DFT results

I on Se's site in BiIrSe (P213) (in the growth that favours it most) was studied in r2SCAN with HSE06 band edges (remark: further charges may be stable), where its defect formation energy at the valence band maximum (q = +1) equals 0.95 eV and its defect formation energy at the valence band maximum (q = 0) equals 2.12 eV.
Within r2SCAN with HSE06 band edges, interstitial F in LiAuF4 (C2/c) (in the growth that favours it most) is found to have a defect formation energy at the valence band maximum (q = 0) of 1.81 eV and a defect formation energy at the valence band maximum (q = -1) of 4.15 eV.
Within r2SCAN with HSE06 band edges, a V_O center in TiO2-B (site 4i at 0.13 0 0.5, in the growth that favours it most) (remark: further charges may be stable) is found to have a defect formation energy at the valence band maximum (q = +2) of -5.96 eV and a defect formation energy at the valence band maximum (q = +1) of -1.99 eV.
An I_Te center in Sr3Te2S (#139) (in the growth that favours it most) was studied in r2SCAN+rVV10 with HSE06 band edges (remark: further charges may be stable), where its defect formation energy at the valence band maximum (q = +1) equals -2.44 eV and its defect formation energy at the valence band maximum (q = 0) equals 0.03 eV.
A Eu_Ca center in Sr2CaP2 (#72) (in the growth that favours it most) was studied in r2SCAN+rVV10 with HSE06 band edges, where its defect formation energy at the valence band maximum (q = +1) equals -0.16 eV, its defect formation energy at the valence band maximum (q = 0) equals 0.22 eV and its defect formation energy at the valence band maximum (q = -1) equals 2.27 eV.
N on Se's site in TlDySe2 (R-3m) (in the growth that favours it most) was studied in r2SCAN+rVV10 with HSE06 band edges, where its defect formation energy at the valence band maximum (q = 0) equals 1.61 eV and its defect formation energy at the valence band maximum (q = -1) equals 1.62 eV.
Within r2SCAN with HSE06 band edges, an In_Zn center in RbZn2(HPO4)(PO4) (#2) (site 2i at 0.31 0.39 0.89, in the growth that favours it most) is found to have a defect formation energy at the valence band maximum (q = +1) of -1.84 eV, a defect formation energy at the valence band maximum (q = 0) of 2.33 eV and a defect formation energy at the valence band maximum (q = -1) of 6.19 eV.
A N_O center in CaSe2O5 (#61) (site 8c at 0.24 0.13 0.77, in the growth that favours it most) was studied in r2SCAN with HSE06 band edges, where its defect formation energy at the valence band maximum (q = +3) equals 2.06 eV, its defect formation energy at the valence band maximum (q = +2) equals 2.46 eV, its defect formation energy at the valence band maximum (q = +1) equals 2.97 eV, its defect formation energy at the valence band maximum (q = 0) equals 3.91 eV and its defect formation energy at the valence band maximum (q = -1) equals 5.70 eV.
Within r2SCAN with HSE06 band edges, an As_Te center in PtSnTe (#29) (in the growth that favours it most) is found to have a defect formation energy at the valence band maximum (q = 0) of 0.75 eV and a defect formation energy at the valence band maximum (q = -1) of 0.76 eV.
Within r2SCAN with HSE06 band edges, interstitial Li in K4(H2P2O7)2·H2O (C2/c) (in the growth that favours it most) (remark: further charges may be stable) is found to have a defect formation energy at the valence band maximum (q = +1) of -2.37 eV.
A H_i center in tetragonal ZnF2 (in the growth that favours it most) was studied in r2SCAN with HSE06 band edges, where its defect formation energy at the valence band maximum (q = +1) equals -2.46 eV and its defect formation energy at the valence band maximum (q = -1) equals 7.73 eV.
Zr on Y's site in SrY2O4 (Pnma) (site 4c at 0.08 0.25 0.89, in the growth that favours it most) was studied in r2SCAN with HSE06 band edges (remark: further charges may be stable), where its defect formation energy at the valence band maximum (q = +1) equals -4.07 eV and its defect formation energy at the valence band maximum (q = 0) equals 0.71 eV.
Within r2SCAN with HSE06 band edges, a F_O center in HfTi3O8 (#2) (site 2i at 0.42 0.63 0.65, in the growth that favours it most) (remark: further charges may be stable) is found to have a defect formation energy at the valence band maximum (q = +1) of -3.21 eV and a defect formation energy at the valence band maximum (q = 0) of 0.21 eV.
An As_Se center in monoclinic InSe (#12) (in the growth that favours it most) was studied in r2SCAN+rVV10 with HSE06 band edges, where its defect formation energy at the valence band maximum (q = +3) equals 2.05 eV, its defect formation energy at the valence band maximum (q = +1) equals 1.09 eV and its defect formation energy at the valence band maximum (q = -1) equals 1.56 eV.
A Eu_Ca center in Ca3Ga2P4 (#15) (site 4e at 0 0.1 0.25, in the growth that favours it most) was studied in r2SCAN with HSE06 band edges, where its defect formation energy at the valence band maximum (q = +2) equals 0.77 eV, its defect formation energy at the valence band maximum (q = +1) equals -0.06 eV, its defect formation energy at the valence band maximum (q = 0) equals 0.11 eV and its defect formation energy at the valence band maximum (q = -1) equals 1.91 eV.
Within r2SCAN+rVV10 with HSE06 band edges, F on S's site in LaInGeS4 (P21) (site 2a at 0.01 0.26 0.78, in the growth that favours it most) is found to have a defect formation energy at the valence band maximum (q = +1) of 0.50 eV and a defect formation energy at the valence band maximum (q = -1) of 2.16 eV.
Within r2SCAN with HSE06 band edges, interstitial O in Bi2O2(SO4) (C2/c) (in the growth that favours it most) is found to have a defect formation energy at the valence band maximum (q = +1) of 1.93 eV, a defect formation energy at the valence band maximum (q = 0) of 2.51 eV, a defect formation energy at the valence band maximum (q = -1) of 4.44 eV and a defect formation energy at the valence band maximum (q = -2) of 6.06 eV.
A Mg_Cu center in CuHg2AlTe4 (#31) (in the growth that favours it most) was studied in r2SCAN+rVV10 with HSE06 band edges, where its defect formation energy at the valence band maximum (q = +1) equals -0.20 eV, its defect formation energy at the valence band maximum (q = 0) equals 0.80 eV and its defect formation energy at the valence band maximum (q = -1) equals 1.82 eV.
A N_Si center in Ru2HfSi (#225) (in the growth that favours it most) was studied in r2SCAN with HSE06 band edges (remark: further charges may be stable), where its defect formation energy at the valence band maximum (q = 0) equals 5.55 eV, its defect formation energy at the valence band maximum (q = -1) equals 5.55 eV and its defect formation energy at the valence band maximum (q = -3) equals 5.76 eV.
A Se_S center in 1T-PtS2 (#164) (in the growth that favours it most) was studied in r2SCAN+rVV10 with HSE06 band edges, where its defect formation energy at the valence band maximum (q = 0) equals 0.02 eV.
A Ni_Mg center in CuMg2InS4 (#121) (in the growth that favours it most) was studied in r2SCAN with HSE06 band edges (remark: further charges may be stable), where its defect formation energy at the valence band maximum (q = +2) equals 0.15 eV, its defect formation energy at the valence band maximum (q = +1) equals -0.31 eV, its defect formation energy at the valence band maximum (q = 0) equals 0.32 eV, its defect formation energy at the valence band maximum (q = -1) equals 2.39 eV and its defect formation energy at the valence band maximum (q = -2) equals 5.67 eV.
A Sn_In center in Ag2InGaO4 (#164) (in equilibrium with the phases into which the crystal would decompose) was studied in r2SCAN with HSE06 band edges, where its defect formation energy at the valence band maximum (q = +1) equals -0.97 eV and its defect formation energy at the valence band maximum (q = 0) equals 0.74 eV.
A V_S center in 4H-ZnS (#186) (site 2b at 1/3 2/3 0.44, in the growth that favours it most) was studied in r2SCAN with HSE06 band edges, where its defect formation energy at the valence band maximum (q = +2) equals -1.13 eV, its defect formation energy at the valence band maximum (q = +1) equals 0.86 eV, its defect formation energy at the valence band maximum (q = 0) equals 2.07 eV, its defect formation energy at the valence band maximum (q = -1) equals 5.07 eV and its defect formation energy at the valence band maximum (q = -2) equals 8.12 eV.
A Se_i center in Mg5SeS4 (#139) (in the growth that favours it most) was studied in r2SCAN with HSE06 band edges, where its defect formation energy at the valence band maximum (q = +2) equals 1.79 eV and its defect formation energy at the valence band maximum (q = -1) equals 6.91 eV.